Computed values

Crystal & Space group & Theory & Unit cell volume (Z = 2) [Å³] \\
\hline
CdZn2S3 & Imm2 & Stillinger-Weber (force field) & 256.0 \\